First-principles data

- HgZnSn2Bi4 (I-4): r²SCAN lowest zone-center optical phonon frequency (negative if imaginary) 12.62 cm⁻¹
- MgZn2S3 (Cmc21), (110) surface, ending in MgZnS2 over Zn2S2: r²SCAN average surface stress (f_xx + f_yy)/2 (positive in tension) 0.2 N/m
- SrMnN3 (Cmcm): r²SCAN electric field gradient V_zz at Sr 3.10 ×10²¹ V/m², η of the EFG at Sr 0.21, absolute value of eQV_zz/h at the strontium nucleus 22.9 MHz, highest nuclear quadrupole resonance frequency of strontium 3.80 MHz, electric field gradient V_zz at Mn -1.96 ×10²¹ V/m², η of the EFG at Mn 0.51
- Zr2NiAu3Al2 (P3m1): r²SCAN calculated band gap 0.00 eV
- Na2ZnPt2O6 (C2/m): r²SCAN number of 3d electrons per zinc atom in filled states 9.9, normalized first moment of the occupied Zn 3d projected density of states about the VBM -4.43 eV, number of 5d electrons per platinum atom in filled states 7.7, normalized first moment of the occupied Pt 5d projected density of states about the VBM -3.38 eV, number of 2p electrons per oxygen atom in filled states 5.0, normalized first moment of the occupied O 2p projected density of states about the VBM -3.36 eV
- hexagonal Sb2Te (P-3m1), +4.5% shear strain between [11-20] and [1-100]: HSE06+D3(BJ) density of states within about 0.2 eV of the Fermi energy 0.091 states/eV per atom, elastic strain energy 6.819 meV atom⁻¹, shear stress component 1.665 GPa
- C16H8S3 (Pmn21): r2SCAN+rVV10 hole effective mass along c 1.0 m₀, hole effective mass along the a axis 9.9 m₀, hole effective mass along [010] 19 m₀
- LiPb2BrCl4 (C2/m): r2SCAN+rVV10 shifted to the HSE06 gap direct absorption onset at α = 1 μm⁻¹ 4.22 eV, calculated offset of the absorption onset above the band gap 0.16 eV, direct absorption onset at α = 10 μm⁻¹ 4.55 eV, α at 589 nm (direct transitions only) 0.00 per μm, theoretical maximum power conversion efficiency of a 0.5 μm thick solar cell from direct absorption 0.0 %